Simulation summary

We ran r2SCAN+D4 on nickelphosphide (Ni₃P) and found that its net magnetic moment is 0.00 μB per formula unit.
We ran mBEEF on the V-Mn-Zn compound VMn₂Zn (P4/mmm, no. 123) (remark: doubtful; other calculations of this phase find no net moment) and found that its net magnetic moment is 4.43 μB per formula unit.
We ran r2SCAN+rVV10 on Zr₂CuSb₃ (zirconium copper antimonide) (P2₁/m, no. 11) and found that its net magnetic moment is 0.00 μB per formula unit.
We ran r2SCAN+rVV10 on K₂MgCl₄ (potassium magnesium chloride) (I4/mmm, no. 139) and found that its net magnetic moment is 0.00 μB per formula unit.
We ran r²SCAN on Rh3CdB (Pm-3m) and found that its net magnetic moment is 0.00 μB per formula unit.
We ran TPSS on rutile VO2 (P42/mnm) and found that its net magnetic moment is 1.00 μB per formula unit.
When KTh₄As₅ (potassium thorium arsenide) (R3̄m, no. 166) is calculated with r²SCAN, the net magnetic moment is 0.00 μB per formula unit.
When Ba6Al2Te3O18 (Immm) is calculated with r²SCAN, the net magnetic moment is 0.00 μB per formula unit.
When TiVO₄ (titanium vanadium oxide) (I4̄m2, no. 119) is calculated with LDA+U, the net magnetic moment is 1.00 μB per formula unit.
We ran r2SCAN+rVV10 on Na₃SnSb₃ (sodium tin antimonide) (Cm, no. 8) and found that its net magnetic moment is 0.00 μB per formula unit.
When MnTiF₆ (manganese titanium fluoride) (Fm3̄m, no. 225) is calculated with HSE06 (remark: other calculations of this phase find no net moment), the net magnetic moment is 5.00 μB per formula unit.
When Mg₃TeSe₂ (Immm, no. 71) is calculated with r2SCAN+rVV10, the net magnetic moment is 0.00 μB per formula unit.
We ran r²SCAN on the Co-Ni compound Co₃Ni (Pm3̄m, no. 221) and found that its net magnetic moment is 6.29 μB per formula unit.
When Nb6Co5Cu (Immm) is calculated with r²SCAN (remark: another spin order may be lower), the net magnetic moment is 9.35 μB per formula unit.
We ran PBE+U on Ba3FeVO7 (I4mm) and found that its net magnetic moment is 0.00 μB per formula unit.
When SrHfF₆ (strontium hafnium fluoride) (Fm3̄m, no. 225) is calculated with r²SCAN, the net magnetic moment is 0.00 μB per formula unit.
We ran r²SCAN on MgCd (Pmma) and found that its net magnetic moment is 0.00 μB per formula unit.
When PbSnTe2 (P4/mmm) is calculated with r2SCAN+rVV10, the net magnetic moment is 0.00 μB per formula unit.
We ran r²SCAN on CrNiAs (chromium nickel arsenide) (P6̄2m, no. 189) and found that its net magnetic moment is 3.15 μB per formula unit.
When the Ce-Ru-Al compound Ce₂Ru₂Al (Cmce, no. 64) is calculated with r²SCAN (remark: the magnetic order is undecided), the net magnetic moment is 0.43 μB per formula unit.
We ran RPBE on NiMnSSe (Pmc2₁, no. 26) (remark: another spin order may be lower) and found that its net magnetic moment is 3.02 μB per formula unit.
We ran r²SCAN on Nb₂ThSi₂C (P4/mmm, no. 123) and found that its net magnetic moment is 0.00 μB per formula unit.
We ran r²SCAN on ScUO₄ (scandium uranium oxide) (R3̄m, no. 166) and found that its net magnetic moment is 0.00 μB per formula unit.
We ran r2SCAN+rVV10 on CsH₃Se₂O₆ (P1, no. 1) and found that its net magnetic moment is 0.00 μB per formula unit.
We ran r²SCAN on NbTaCa₂O₄F₂ (Ima2, no. 46) and found that its net magnetic moment is 0.00 μB per formula unit.
We ran r2SCAN+rVV10 on Sr₆BeTh₆F₃₀ (strontium beryllium thorium fluoride) (R3̄, no. 148) and found that its net magnetic moment is 0.00 μB per formula unit.
When the Co-Cu compound CoCu₅ (P2/m, no. 10) is calculated with HSE12s (remark: another spin order may be lower), the net magnetic moment is 1.97 μB per formula unit.
When Ca₂RuCuO₆ (calcium ruthenium copper oxide) (R3, no. 146) is calculated with r²SCAN (remark: doubtful; another spin order may be lower), the net magnetic moment is 1.0 μB per formula unit.
We ran r2SCAN+U+rVV10 on NiTeO₃ (Pnma, no. 62) and found that its net magnetic moment is 0.00 μB per formula unit.
When PtAu2Fe4 (Cmmm) is calculated with MS-B86bl (remark: another spin order may be lower), the net magnetic moment is 11.78 μB per formula unit.
When CeNiC2 (Amm2) is calculated with PBE, the net magnetic moment is 0.00 μB per formula unit.
When TiBiFe2O6 (R3) is calculated with r²SCAN (remark: not the ground state), the net magnetic moment is 9.0 μB per formula unit.